Simulation summary

compound & space group & system & method & remark & result \\
\hline
MnNi$_{4}$ & #87 & (110)-oriented surface, terminated by half a plane of Mn, with Ni beneath & r²SCAN & - & vertical relaxation of surface manganese (negative towards the centre of the slab) -0.02 angstrom \\
YAlO3 & Cmcm & (110) surface, ending in AlO over Y2AlO3 & r²SCAN & - & vertical relaxation of surface aluminum (negative towards the centre of the slab) -1.04 angstrom; vertical relaxation of surface oxygen (negative towards the centre of the slab) -1.24 angstrom \\
EuPt2 & Fd-3m & (110) surface, ending in half a plane of Pt over EuPt & r²SCAN & - & vertical relaxation of surface platinum (negative towards the centre of the slab) -0.25 angstrom \\
Th2FeB10 & Pbam & (010) surface, ending in B over B and Th & r²SCAN & - & vertical relaxation of surface boron (negative towards the centre of the slab) -0.05 angstrom \\
Ti5Se4 & I4/m & (110) surface, ending in Se over Ti & r²SCAN & - & vertical relaxation of surface selenium (negative towards the centre of the slab) 0.03 angstrom \\
RbTbSe2 & R-3m & (0001) surface, ending in half a plane of Rb over Se & r2SCAN+rVV10 & The ionisation energy lies outside the usual range, so it may be wrong & vertical relaxation of surface rubidium (negative towards the centre of the slab) -0.33 angstrom \\
SrAg$_{2}$Al$_{5}$ & #71 & (103)-oriented surface, Ag-terminated, with 2 Al beneath & r²SCAN & - & vertical relaxation of surface silver (negative towards the centre of the slab) -0.15 angstrom \\
LuH$_{3}$ & #165 & (10-10)-oriented surface, H-terminated, with LuH$_{2}$ beneath & r²SCAN & - & vertical relaxation of surface hydrogen (negative towards the centre of the slab) -0.16 angstrom \\
BaNb$_{8}$O$_{14}$ & #55 & (010)-oriented surface, O-terminated, with half a plane of O and 2 Nb beneath & r²SCAN & - & vertical relaxation of surface oxygen (negative towards the centre of the slab) -0.31 angstrom \\
Sc$_{4}$SiSe$_{3}$ & #139 & (100)-oriented surface, Sc$_{4}$SiSe$_{3}$-terminated, with Sc$_{4}$SiSe$_{3}$ beneath & r²SCAN & - & vertical relaxation of surface silicon (negative towards the centre of the slab) 0.13 angstrom; vertical relaxation of surface selenium (negative towards the centre of the slab) 0.14 angstrom \\
SrGa$_{2}$S$_{4}$ & #66 & (023)-oriented surface, terminated by half a plane of Ga$_{2}$S$_{2}$, with S beneath & r²SCAN & - & vertical relaxation of surface gallium (negative towards the centre of the slab) -1.12 angstrom; vertical relaxation of surface sulfur (negative towards the centre of the slab) 0.05 angstrom \\
LaRu$_{2}$Si$_{2}$ & #139 & (001)-oriented surface, terminated by half a plane of La, with Si beneath & r²SCAN & - & vertical relaxation of surface lanthanum (negative towards the centre of the slab) -0.38 angstrom \\
Gd$_{2}$ZnO$_{4}$ & #12 & (311)-oriented surface, Gd$_{2}$ZnO-terminated, with 3 O beneath & r²SCAN & - & vertical relaxation of surface zinc (negative towards the centre of the slab) -0.40 angstrom; vertical relaxation of surface oxygen (negative towards the centre of the slab) -0.08 angstrom; vertical relaxation of surface gadolinium (negative towards the centre of the slab) -0.25 angstrom \\
ZrTiBi & #139 & (001)-oriented surface, Zr-terminated, with Bi beneath & r²SCAN & - & vertical relaxation of surface zirconium (negative towards the centre of the slab) -0.55 angstrom \\
CrNbS$_{5}$ & #11 & (100)-oriented surface, S-terminated, with S and S beneath & r2SCAN+rVV10 & - & vertical relaxation of surface sulfur (negative towards the centre of the slab) -0.02 angstrom \\
Ta$_{2}$MoO$_{6}$ & #12 & (100)-oriented surface, Mo-terminated, with O beneath & r²SCAN & - & vertical relaxation of surface molybdenum (negative towards the centre of the slab) -0.24 angstrom \\
TiMnIrGe & #216 & (110)-oriented surface, TiMnIrGe-terminated, with TiMnIrGe beneath & r²SCAN & - & vertical relaxation of surface titanium (negative towards the centre of the slab) 0.03 angstrom; vertical relaxation of surface manganese (negative towards the centre of the slab) -0.13 angstrom; vertical relaxation of surface iridium (negative towards the centre of the slab) -0.10 angstrom; vertical relaxation of surface germanium (negative towards the centre of the slab) 0.13 angstrom \\
RhPtIn$_{4}$ & #123 & (100)-oriented surface, terminated by half a plane of RhIn$_{2}$, with PtIn$_{2}$ beneath & r²SCAN & - & vertical relaxation of surface rhodium (negative towards the centre of the slab) -0.12 angstrom; vertical relaxation of surface indium (negative towards the centre of the slab) -0.06 angstrom \\
V$_{12}$O$_{29}$ & #12 & (401)-oriented surface, terminated by O (out of VO), with O, V (out of VO) and O beneath & r²SCAN & - & vertical relaxation of surface oxygen (negative towards the centre of the slab) 0.14 angstrom \\
Ba3V2O8 & R-3m & (10-11) surface, ending in half a plane of Ba over Ba and O & r²SCAN & - & vertical relaxation of surface barium (negative towards the centre of the slab) -0.51 angstrom \\
Heusler Co$_{2}$MnGa & - & (110)-oriented surface, Co$_{2}$MnGa-terminated, with Co$_{2}$MnGa beneath & r²SCAN & - & vertical relaxation of surface cobalt (negative towards the centre of the slab) 0.06 angstrom; vertical relaxation of surface manganese (negative towards the centre of the slab) -0.04 angstrom; vertical relaxation of surface gallium (negative towards the centre of the slab) -0.03 angstrom \\
Nb$_{2}$VO$_{6}$ & #136 & (001)-oriented surface, terminated by half a plane of VO$_{2}$, with NbO$_{2}$ beneath & r²SCAN & - & vertical relaxation of surface vanadium (negative towards the centre of the slab) -0.18 angstrom; vertical relaxation of surface oxygen (negative towards the centre of the slab) -0.09 angstrom \\
Te & #148 & (02-21)-oriented surface, Te-terminated, with Te beneath & r2SCAN+rVV10 & - & vertical relaxation of surface tellurium (negative towards the centre of the slab) -0.06 angstrom \\
SrVHTeO$_{6}$ & #14 & (10-1)-oriented surface, O-terminated, with O (out of VO), Sr (out of SrO), O (out of SrO), Te, V (out of VO), HO and O beneath & r²SCAN & - & vertical relaxation of surface oxygen (negative towards the centre of the slab) 0.03 angstrom \\